First-principles data

* alpha-cobalt(II) metavanadate (C2/m): r2SCAN+U (remark: without LO-TO splitting) highest Γ-point phonon frequency 932 cm-1
* aluminum iridium oxide (Al2IrO6) (P4_2/mnm): r2SCAN meta-GGA N(E_F) 0.13 per eV per atom